formula; space group; functional; remark; result
L12 CrPd3; -; MACE-MPA-0 (machine-learned potential); -; "volume of the unit cell 60.41 Å³; number of formula units Z 1"
Ba2TaSb3; Pnma; DFT-r2SCAN; -; "volume of the unit cell (24 atoms) 901.9 Å³; volume per atom 37.58 Å³"
W2TiMoSe8; Pmm2; GFN1-xTB (tight binding); doubtful: it relaxed to a cell whose proportions differ from the given one's by over 8%; volume of the unit cell (12 atoms) 227.8 Å³
V2Re2Se5Te3; P3m1; rev-vdW-DF2; -; "volume of the unit cell 261.1 Å³; number of formula units Z 1"
LaPS; Pnma; DFT-r2SCAN; -; "volume of the unit cell 275.4 Å³; number of atoms in the cell 12"
Co2PtPd2Ni3; Pmm2; DFT-PBEsol; -; volume of the unit cell (8 atoms) 97.43 Å³
CaCdMn2Bi4; Pmm2; MACE-MPA-0 (machine-learned potential); -; volume of the unit cell (8 atoms) 219.3 Å³
Ti3Nb2Cu; P4/mmm; DFT-PBEsol; -; volume of the unit cell (6 atoms) 95.26 Å³